Computed values

| Crystal | Functional | Remark | Valence offset (film less substrate) [eV] | Conduction offset (film less substrate) [eV] |
|---|---|---|---|---|
| F-43m CuCl(110) on F-43m ZnS(110) | r2SCAN+rVV10 with HSE06 band edges | not checked against measurements | 0.91 | -0.13 |
| tetragonal AgGaS$_2$(101) on a cubic BaSnO$_3$(110) substrate, coincidence cell 2 | r2SCAN+rVV10 with HSE06 band edges | - | 1.70 | 1.39 |
| Pnma LaYO3(110) on P63/mmc InGaO3(0001) | r2SCAN+rVV10 with HSE06 band edges | - | 0.64 | 3.69 |
| cubic InP(110) on a rhombohedral KErTe$_2$(10$\bar{1}$1) substrate | r2SCAN+rVV10 with HSE06 band edges | 4f levels left out | -0.282 | -0.547 |
| Fm-3m NaI(100) on F-43m YPtSb(110) | r2SCAN+rVV10 with HSE06 band edges | - | -2.77 | 1.05 |
| cubic CaO(100) on a tetragonal AgInS$_2$(110) substrate | r2SCAN+rVV10 with HSE06 band edges | - | -1.15 | 2.71 |
| rhombohedral Al$_2$O$_3$(0001) on a cubic InP(111)B substrate | r2SCAN+rVV10 with HSE06 band edges | - | -2.47 | 4.35 |
| trigonal Mg$_4$Ta$_2$O$_9$(0001) on a β-TeO$_3$(10$\bar{1}$1) substrate | r2SCAN+rVV10 with HSE06 band edges | - | 0.963 | 3.70 |